MgIrCuGa (F-43m) was studied in BLYP, where its volume of the conventional unit cell equals 241.4 Å³, its number of formula units Z equals 4 and its volume per atom equals 15.08 Å³. HgV2O6 (Amm2) was studied in HSE, where its unit-cell volume equals 320.7 Å³, its number of formula units Z equals 2 and its volume per atom equals 17.82 Å³. Ca3DySb3 (Cc) was studied in r²SCAN+rVV10, where its cell volume V (Z = 4) equals 819.8 Å³. Nb3PoBr3Cl4 (P3m1) was studied in r²SCAN+rVV10, where its unit cell volume (Z = 1) equals 294.0 Å³. Within r²SCAN+rVV10, V9O8Cl2 (R-3m) is found to have a conventional cell volume (hexagonal axes, Z = 3) of 633.8 Å³. Within LDA, RbGaSbH (P3m1) is found to have a unit cell volume (4 atoms) of 97.83 Å³ and a volume per atom of 24.46 Å³. HfO2 (P42/nmc) was studied in PET-OMAD-S+D3(BJ) (machine-learned potential), where its cell volume (6 atoms) equals 63.97 Å³. Li4Cr3NiO8 (R-3m) was studied in LDA (remark: not the ground state), where its conventional cell volume (hexagonal axes, Z = 3) equals 394.3 Å³. Within LDA, MgIn2SnAs4 (I-42m) is found to have a unit cell volume (Z = 2) of 434.5 Å³ and a volume per atom of 27.16 Å³. CsAuBrCl2 (I4/mcm) was studied in r²SCAN+rVV10, where its unit-cell volume equals 608.2 Å³ and its number of atoms in the cell equals 20. Within GGA-PBEsol, RbNaZn2P2 (P-3m1) is found to have a conventional cell volume of 134.7 Å³, a number of formula units Z of 1 and a volume per atom of 22.46 Å³. Within r²SCAN+rVV10, Lu2MgSe4 (Fd-3m) is found to have a cell volume V (Z = 8) of 1483 Å³ and a volume per atom of 26.48 Å³. SrCa2Au5 (Amm2) was studied in r²SCAN, where its volume of the conventional unit cell (Z = 2) equals 380.2 Å³ and its volume per atom equals 23.76 Å³. Mn6Ni8Au8Si7 (Fm-3m) was studied in GGA-PBE, where its unit cell volume equals 1651 Å³ and its number of atoms in the cell equals 116. Within r²SCAN, L10 PdMn (P4/mmm) (remark: not the ground state) is found to have a volume of the unit cell of 30.13 Å³ and a number of atoms in the cell of 2. Within LDA, NiFe (Pm-3m) is found to have a volume of the conventional unit cell of 21.26 Å³ and a number of atoms in the cell of 2. CaMgSb2 (I4/mmm) was studied in SG4, where its cell volume equals 423.1 Å³ and its number of formula units Z equals 4. HfNbB4 (P6/mmm) was studied in WC, where its volume of the unit cell equals 56.80 Å³, its number of atoms in the cell equals 6 and its volume per atom equals 9.466 Å³. Within GGA-PBEsol, LiNbIrGa (F-43m) is found to have a unit cell volume (Z = 4) of 226.4 Å³. Within GGA-PBE, omega-phase Ti is found to have a unit cell volume (3 atoms) of 51.46 Å³ and a volume per atom of 17.15 Å³. Within vdW-DF2, Cs2RuBr6 (Fm-3m) is found to have a volume of the conventional unit cell (Z = 4) of 1304 Å³. Ba3Sr2Nb4O15 (P3m1) was studied in MACE-MPA-0 (machine-learned potential), where its volume of the unit cell (24 atoms) equals 350.4 Å³. BaLaPt4 (F-43m) was studied in r²SCAN, where its unit cell volume equals 492.6 Å³, its number of formula units Z equals 4 and its volume per atom equals 20.53 Å³. Within MACE-MPA-0 (machine-learned potential), Ag2SiAs2 (I-42d) is found to have a unit cell volume (Z = 4) of 422.6 Å³ and a volume per atom of 21.13 Å³. Within GGA-PBEsol, CaCdC2O6 (R-3) is found to have a conventional cell volume (hexagonal axes, 30 atoms) of 354.4 Å³. C4H6Cl10Si4 (P-1) was studied in PET-OMat-S+D3(BJ) (machine-learned potential), where its unit cell volume (24 atoms) equals 451.6 Å³. GeSi3 (P-4m2) was studied in GGA-PBEsol, where its conventional cell volume equals 82.56 Å³ and its number of formula units Z equals 1. (C6H8N2)(I2) (C2/m) was studied in r²SCAN+D4, where its volume of the conventional unit cell equals 502.6 Å³ and its number of formula units Z equals 2. zircon LuVO4 was studied in r²SCAN, where its volume of the conventional unit cell equals 305.9 Å³ and its number of formula units Z equals 4. Sr3Ni (P6322) was studied in r²SCAN, where its conventional cell volume equals 329.1 Å³ and its number of formula units Z equals 2. LaIr2GaSi (I4mm) was studied in r²SCAN, where its unit-cell volume (10 atoms) equals 182.5 Å³. CaY2Ag2Au (I4mm) was studied in HSE, where its unit cell volume (24 atoms) equals 584.8 Å³.